DFT results

With r2SCAN meta-GGA, we obtain for Na3BiO3 in I-43m, No. 217 a volume of the conventional unit cell (56 atoms) of 886.5 Å³.
With SOGGA, we obtain for LaNi2Si in Pmmn, No. 59 a unit cell volume (8 atoms) of 133.9 Å³.
With SevenNet-l3i5 (machine-learned potential), we obtain for Zn2Cu in Fd-3m, No. 227 a cell volume of 331.8 Å³ and a number of atoms in the cell of 24.
Calculations on Y2ZrAs3 in I4/mmm, No. 139 with HSE06 hybrid DFT yield a unit cell volume of 273.1 Å³ and a number of atoms in the cell of 12.